Within r²SCAN, Sn2CoLa4 (space group P21/m, #11) is found to have a net moment per formula unit of 0.00 μB.
Within r2SCAN+rVV10, NbAgKCsS4 (space group I-4, #82) is found to have a total spin moment per formula unit of 0.00 μB.
Within r²SCAN, ReRbKBr6 (space group F-43m, #216) (remark: not the ground state) is found to have a magnetic moment per formula unit of 3.00 μB.
CoTiGe (space group P-62m, #189) was studied in LDA, where its total spin moment equals 0.00 μB/formula unit.
Within LDA, InNiAuMn (space group F-43m, #216) (remark: another spin order may be lower) is found to have a total magnetic moment of 4.01 μB per formula unit.
α-IrV (space group Cmmm, #65) was studied in LAK (remark: in its own antiferromagnetic order), where its magnetic moment equals 0.00 μB/formula unit.
Co3Fe (space group P4/mmm, #123) was studied in HISS (remark: not the ground state), where its total spin moment per formula unit equals 4.90 μB.
WCuPb2O6 (space group Fm-3m, #225) was studied in PBEsol+SOC (remark: another spin order may be lower), where its magnetic moment per formula unit equals 0.99 μB.
Within HSE06, Cu4KCsP2 (space group R3m, #160) is found to have a net magnetisation per formula unit of 0.00 Bohr magnetons.
Within r²SCAN, Zn3Cd2CuO6 (space group R3, #146) (remark: another spin order may be lower) is found to have a net moment per formula unit of 1.01 μB.
Within r²SCAN, RbTaO6Se (space group Aem2, #39) is found to have a total spin moment of 0.00 μB/formula unit.
Within HSE06, Yb3B5O12 (space group Pmna) (remark: the magnetic order is undecided) is found to have a total spin moment of 3.0 μB per formula unit.
Within r²SCAN, HgLu24Sr11O48 (space group Imm2, #44) is found to have a net magnetic moment of 0.00 μB/formula unit.
Within r²SCAN, Tl2GeO3 (space group Cmc21, #36) is found to have a total spin moment per formula unit of 0.00 μB.
IrFe3Hf4 (space group P4/mmm, #123) was studied in HSE06 (remark: another spin order may be lower), where its net moment per formula unit equals 4.55 μB.
CaPt3Al2 (space group P6/mmm) was studied in r²SCAN, where its net magnetic moment equals 0.00 μB per formula unit.
Cr3TiLi4O8 (space group C2/m, #12) was studied in r²SCAN (remark: another spin order may be lower), where its net moment per formula unit equals 2.00 μB.
Ga2IrLi (space group P4/mmm, #123) was studied in r²SCAN, where its total magnetic moment per formula unit equals 0.00 μB.
PbFeBa2O6 (space group P4/mmm, #123) was studied in mBEEF (remark: another spin order may be lower), where its magnetic moment per formula unit equals 3.82 μB.
VKOF3 (space group C2/m, #12) was studied in PBE+U, where its net magnetic moment equals 0.00 μB per formula unit.
Ti3Ni4Li9O16 (space group R3m, #160) was studied in r2SCAN+U, where its magnetic moment equals 5.00 μB/formula unit.
Within HSE06, NiCoPdPt (space group Imma, #74) (remark: another spin order may be lower) is found to have a magnetic moment per formula unit of 4.23 μB.
Within r2SCAN+rVV10, AgMg2GaTe4 (space group I-4) is found to have a total spin moment of 0.00 μB per formula unit.
plutonium disilicide (space group Cmmm, #65) was studied in LDA, where its total spin moment equals 0.00 μB/formula unit.